DFT results

HfTa2N (P4/nmm) by r2SCAN, intrinsic part, bands filled at 300 K -> r2SCAN spin Hall conductivity with spin polarization parallel to the spin current 216 ħ/e S/cm, spin-Hall conductivity (SHC) at the r²SCAN level -584 ħ/e S/cm